Simulation summary

- ordered HgSe0.5Te0.5 (R3m, #160): PBEsol volume of the conventional unit cell (hexagonal axes) 762.5 Å³, number of atoms in the cell 24
- La3Co2Ga3 (C2/m, #12): r2SCAN volume of the conventional unit cell 349.7 Å³, number of formula units Z 2